monoclinic CrVSe₄ (P2/m, no. 10) by r2SCAN+rVV10 -> density of states at the Fermi level 0.16 per eV per atom
triclinic Ni₃RuPt (P1̄, no. 2) by r2SCAN -> density of states at the Fermi level 1.22 per eV per atom